According to DFT (r2SCAN), B2Nb2Ru5Sb (#127) has a states at Fermi level with spin-orbit coupling of 0.20 per eV per atom.